DFT results

Task: estimate the MACE-MPA-0 (machine-learned potential) result for Pb3SnBeTe5 in R3m (remark: without LO-TO splitting).
Answer: highest optical phonon frequency at Γ 284 cm^-1

Task: estimate the r²SCAN+rVV10 result for RhTaTe₂ in P2₁/c.
Answer: minimum Rh–Rh interatomic distance 2.61 angstrom, distance between the nearest rhodium and tellurium atoms 2.61 angstrom and distance between the nearest rhodium and tantalum atoms 2.68 angstrom

Q: What does r²SCAN+rVV10 give for PaNBr in R-3m?
A: The E_above_hull is 0.0 meV atom⁻¹, the E_coh is 6.36 eV atom⁻¹, the density is 8.21 g/cm3 and the spin-orbit-corrected formation energy per atom is -1.996 eV atom⁻¹.

Q: What does DFT-r2SCAN give for the (100) surface of V5Se4 in C2/m (ending in Se over V)?
A: The magnetization integrated within the sphere around each topmost V atom is 2.25 μ_B.

Task: estimate the r²SCAN+D4 result for SrCs₂F₄ in I4/mmm.
Answer: lowest zone-center optical phonon frequency (negative if imaginary) 35.51 cm^-1, mean electronic dielectric constant ε∞ 2.166, n_avg (long-wavelength limit, mean over directions) 1.472 and optical anisotropy Δn (ne − no) 0.014

Task: estimate the r²SCAN+SOC result for SrZnGa4 in P6/mmm.
Answer: volume per atom 20.6 A^3/atom

Q: What does r²SCAN + SOC give for Ga₂Na₂Te₃S in C2?
A: The hole-band spin splitting is 13 meV, the VB spin-splitting coefficient α is 0.30 eV Å, the conduction-band spin splitting is 7 meV and the linear spin-splitting coefficient of the conduction band is 0.27 eV Å.

Q: What does BEEF-vdW give for Fe₄S₃ in R3c (compare: mixture)?
A: The formation energy calculated with the BEEF-vdW functional is -0.277 eV atom⁻¹, the σ(ΔEf) over the BEEF-vdW ensemble is 0.110 eV atom⁻¹, the ensemble spread of the energy of decomposition into competing phases is 54 meV atom⁻¹ and the ensemble probability of stability against decomposition into its competing phases is 3 %.

Q: What does r²SCAN+U give for GaCrB₂O₆ in R3̄ (at T = 600 K)?
A: The lattice heat conductivity is 11 W m-1 K-1, the lattice thermal conductivity κ_pure of isotopically pure material is 11 W m-1 K-1, the lattice thermal conductivity of a polycrystal with 100 nm grains is 7.8 W m-1 K-1, the phonon thermal diffusivity is 2.7 mm²/s, the isochoric heat capacity per unit volume is 4.01 MJ/(m³ K) and the heat-capacity-weighted phonon–phonon linewidth in per cent of frequency is 1.8.

Q: What does r²SCAN with HSE06 band edges give for a native Ta interstitial in TaTlS₃ in Pnma (growth conditions giving the lowest defect formation energy) (remark: further charges may be stable)?
A: The defect formation energy with EF halfway between the VBM and CBM is 0.07 eV.

Q: What does DFT-r2SCAN give for RhYBN in P4/nmm?
A: The reflectance (λ = 450 nm) is 32 %, the reflectance (λ = 550 nm) is 42 %, the reflectance (λ = 633 nm) is 42 % and the reflectance (λ = 650 nm) is 41 %.

Q: What does DFT-r2SCAN give for a (0001)-oriented surface of SnAuGd in P6₃mc (half a layer of Gd termination above Sn)?
A: The electron work function is 2.78 eV.

Task: estimate the r²SCAN+U result for NpKF₆ in P3̄1c.
Answer: computed E_gap 2.11 eV

Task: estimate the r²SCAN+rVV10 result for melt-quenched amorphous 51.5Al₂O₃·48.5MgO (remark: a learned potential made the glass; this method failed its lab check; its conductivities tend to be low).
Answer: κAF(300 K) 1.50 W m-1 K-1 and thermal diffusivity κ/(ρc) at 300 K 0.601 mm²/s

Task: estimate the r²SCAN+U+rVV10 result for MoAgKBr₆ in C2/c.
Answer: largest on-site spin moment (sphere-integrated) 2.24 μ_B

Q: What does r²SCAN+rVV10 give for Nb2Se3 in P3m1?
A: The layer thickness between outermost atomic planes is 6.81 angstrom, the lattice strain on going from bulk to free-standing monolayer is 0.0 %, the bulk layer spacing d is 9.92 angstrom and the min. interlayer contact length is 3.69 angstrom.

Task: estimate the vdW-DF result for Pb₂STe in R3m (under biaxial strain of -0.5% in the (0001) plane).
Answer: computed E_gap 0.69 eV

Q: What does DFT-r2SCAN give for RhCaBa₂O₆ in Fm3̄m?
A: The spacing between the uppermost valence band and the next one of like spin is 0.12 eV.

Q: What does DFT-r2SCAN give for HgAsP in P1?
A: The upper bound on the polar well depth is 27.0 meV atom⁻¹ and the total-energy difference E(nonpolar reference) − E(polar) is 27.0 meV atom⁻¹.

Q: What does DFT-r2SCAN give for a (1 1 0)-oriented surface of Zn₂Rh₃Mo in P4/mmm (thickness t = 6.0 Å)?
A: The DOS within ~0.2 eV of EF is 0.796 states/eV per atom.

Task: estimate the DFT-r2SCAN result for Al₄PtThGe₂ in R3̄m.
Answer: reflection dip wavelength λ_dip 400 nm and reflectance at the dip 43 %

Q: What does r²SCAN+rVV10 give for C₈H₇N₃O₃S in P1̄?
A: The distance between the nearest carbon and hydrogen atoms is 1.08 angstrom, the minimum N–N interatomic distance is 1.12 angstrom, the distance between the nearest carbon and oxygen atoms is 1.22 angstrom, the minimum C–C interatomic distance is 1.38 angstrom and the distance between the nearest oxygen and sulfur atoms is 1.43 angstrom.

Q: What does r²SCAN+U give for CoSr₄O₆ in R3̄c?
A: The E_above_hull is 20 meV atom⁻¹ and the density is 5.35 g/cm3.

Task: estimate the BEEF-vdW result for 1T-TaTe₂ in P3̄m1.
Answer: DOS within ~0.2 eV of EF 0.639 states/eV per atom, mean magnitude of the group velocity on the Fermi surface 4.738 10⁵ m/s and ΔE relative to P63/mmc 8.08 meV atom⁻¹

Task: estimate the DFT-r2SCAN result for RuTaGe in P6̄m2.
Answer: density of states at the Fermi level with spin-orbit coupling 0.47 per eV per atom

Experiment gives Al2O3 (R-3c) a bulk modulus of 253 GPa (corundum, adiabatic), a shear modulus of 159 GPa (ceramic, 99.9% pure, sintered, sonic) and a Young's modulus of 390 GPa (99.5% Al2O3 ceramic).
Task: estimate the DFT-HSE06 result for alpha-Al2O3 in R-3c.
Answer: bulk modulus calculated with the HSE06 hybrid functional 258 GPa, shear modulus calculated with the HSE06 hybrid functional 164 GPa and HSE06 Young's modulus 406 GPa

Task: estimate the DFT-r2SCAN result for Ti₃PdTe₆ in R3̄.
Answer: interband contribution to ε2 at 0.5 eV 38, interband contribution to ε2 at 0.75 eV 36, interband contribution to ε2 at 1 eV 18, interband contribution to ε2 at 1.25 eV 15, interband contribution to ε2 at 1.5 eV 18 and interband contribution to ε2 at 2 eV 12

Q: What does DFT-r2SCAN give for a (101̄1)-oriented surface of Pd₆CaSb₄ in P6̄m2?
A: The surface energy γ is 0.75 J m⁻².

Q: What does r²SCAN+rVV10 give for TmTb₃Tl₄S₈ in R3̄m (remark: 4f levels left out)?
A: The E_above_hull is 1 meV atom⁻¹, the density is 6.96 g/cm3 and the spin-orbit-corrected formation energy per atom is -1.699 eV atom⁻¹.

Task: estimate the r²SCAN+rVV10 result for Bi₂Y in I4/mcm.
Answer: reflection dip wavelength λ_dip 560 nm and reflectance at the dip 50 %

Q: What does DFT-r2SCAN give for FeCo7 in P4/mmm?
A: The net magnetization is 2.07 T and the spin polarization P at the Fermi energy is -52 %.

Task: estimate the DFT-PBEsol result for AlAgTa in Imma.
Answer: lowest zone-center optical phonon frequency (negative if imaginary) 42.79 cm^-1